Q: What does PBEsol give for Cd6Te5Se (space group No. 157)?
A: The unit-cell volume is 397.1 Å³, the number of formula units Z is 1 and the volume per atom is 33.09 Å³.

Q: What does HISS give for MgTi2C (space group No. 160)?
A: The unit-cell volume (hexagonal axes, Z = 3) is 181.6 Å³.

Task: estimate the r2SCAN result for Zr6O2N (space group P-31m).
Answer: unit-cell volume (9 atoms) 143.4 Å³

Task: estimate the r2SCAN result for WMoRhPt (space group No. 47).
Answer: unit-cell volume (4 atoms) 59.71 Å³

Q: What does vdW-DF-C09 give for zinc-blende GaSb?
A: The unit-cell volume (Z = 4) is 234.6 Å³.

Q: What does r2SCAN give for Ti5In2 (space group No. 12)?
A: The unit-cell volume is 254.9 Å³ and the number of atoms in the cell is 14.

Q: What does PBE give for MgPdAuIn (space group No. 129)?
A: The unit-cell volume (8 atoms) is 144.7 Å³ and the volume per atom is 18.09 Å³.

Task: estimate the r2SCAN result for NiBe2 (space group No. 139).
Answer: unit-cell volume 50.88 Å³ and number of atoms in the cell 6

Task: estimate the r2SCAN result for In3GaN4 (space group No. 186).
Answer: unit-cell volume (16 atoms) 231.2 Å³

Task: estimate the r²SCAN+SOC result for In3P2Sb (space group No. 8).
Answer: unit-cell volume 688.1 Å³, number of atoms in the cell 24 and volume per atom 28.67 Å³

Q: What does PBEsol+D3(BJ) give for Cs3RbSe2 (space group No. 115)?
A: The unit-cell volume (6 atoms) is 261.7 Å³.

Q: What does r2SCAN give for Mn4GeAs3 (space group No. 25)?
A: The unit-cell volume is 136.4 Å³ and the number of formula units Z is 1.

Task: estimate the PBE result for orthorhombic tridymite (SiO2) (space group No. 20).
Answer: unit-cell volume (24 atoms) 378.1 Å³ and volume per atom 15.76 Å³

Task: estimate the HSE06 result for La2Ni3PtSi2Ge2 (space group No. 24).
Answer: unit-cell volume 677.5 Å³ and number of atoms in the cell 40

Q: What does BLYP give for Y3O4Br (space group No. 123)?
A: The unit-cell volume (8 atoms) is 148.2 Å³.

Q: What does r²SCAN+U give for Na2CoV2O4F6·2H2O (space group P21/c)?
A: The unit-cell volume is 440.6 Å³, the number of formula units Z is 2 and the volume per atom is 10.49 Å³.